Calculated properties

[r2SCAN] tetragonal YPt₃Ga₄ (P4/mmm): density of states at the Fermi level = 0.44 per eV per atom
[r2SCAN] monoclinic Ti₄IrAl (C2/m): density of states at the Fermi level = 0.64 per eV per atom
[r2SCAN] orthorhombic TiIrPd (Cmcm): density of states at the Fermi level = 0.66 per eV per atom
[r2SCAN] monoclinic Ca₂ZnSn (P2₁/m): density of states at the Fermi level = 0.057 per eV per atom
[r2SCAN] orthorhombic SrCaPtZn (Amm2): density of states at the Fermi level = 0.56 per eV per atom
[r2SCAN] CaIn5Al (P4/mmm): density of states at the Fermi level = 0.36 per eV per atom
[r2SCAN] orthorhombic MoMn₂B₄ (Immm): density of states at the Fermi level = 0.32 per eV per atom
[r2SCAN] cubic Cu₃AuSn (P2₁3): density of states at the Fermi level = 0.39 per eV per atom
[r2SCAN] monoclinic NaCuZrTe₂S (C2/m): density of states at the Fermi level = 0.11 per eV per atom
[r2SCAN] hexagonal Hf₄CuInC₂ (P6̄m2): density of states at the Fermi level = 0.57 per eV per atom
[r2SCAN] tetragonal Sc₂CoRu₅B₂ (P4/mbm): density of states at the Fermi level = 0.70 per eV per atom
[r²SCAN+rVV10] tetragonal Ba₄SbTe₂ (I4₁/amd): density of states at the Fermi level = 0.25 per eV per atom
[r2SCAN] orthorhombic Sr₃In₂Sn₉ (Immm): density of states at the Fermi level = 0.44 per eV per atom
[r2SCAN] HfZr2Ge2 (P4/mbm): density of states at the Fermi level = 0.72 per eV per atom
[r2SCAN] hexagonal W₄Cr₃ (P6/mmm): density of states at the Fermi level = 1.08 per eV per atom
[r2SCAN] trigonal Ti₃Cu₄Al₂ (P3̄m1): density of states at the Fermi level = 0.32 per eV per atom
[r2SCAN] tetragonal TiMo₈ (I4/mmm): density of states at the Fermi level = 0.49 per eV per atom
[r2SCAN] tetragonal La₂MgIr₄Ga₃ (P4̄m2): density of states at the Fermi level = 0.41 per eV per atom
[r2SCAN] tetragonal BaAg₂In₆ (P4/mmm): density of states at the Fermi level = 0.33 per eV per atom
[r2SCAN] rhombohedral CoAuTe₂ (R3̄m): density of states at the Fermi level = 0.27 per eV per atom
[r2SCAN] orthorhombic Ti₃Nb₂B₆ (Cmmm): density of states at the Fermi level = 0.32 per eV per atom
[r2SCAN] LaYRhCu (Amm2): density of states at the Fermi level = 0.80 per eV per atom
[r2SCAN] monoclinic NiPt₅ (C2/m): density of states at the Fermi level = 1.05 per eV per atom
[r2SCAN] orthorhombic TbRhGe (Pnma): density of states at the Fermi level = 0.42 per eV per atom
[r2SCAN] cubic ScHfFe₄ (F4̄3m): density of states at the Fermi level = 0.35 per eV per atom
[r2SCAN] orthorhombic La₂RuGe₃ (Fmmm): density of states at the Fermi level = 0.65 per eV per atom
[r²SCAN+rVV10] AgTe2Se (R3m): density of states at the Fermi level = 0.66 per eV per atom
[r2SCAN] triclinic Ti₆Ni₅Cu (P1̄): density of states at the Fermi level = 0.78 per eV per atom
[r2SCAN] monoclinic Ni₃Rh₇ (C2/m): density of states at the Fermi level = 1.09 per eV per atom
[r2SCAN] cubic Mg₃W₂Al₁₈ (Fd3̄m): density of states at the Fermi level = 0.24 per eV per atom
[r2SCAN] UBe13 (Fm-3c): density of states at the Fermi level = 0.22 per eV per atom
[r2SCAN] La3Cu2Ge3 (Cmcm): density of states at the Fermi level = 0.77 per eV per atom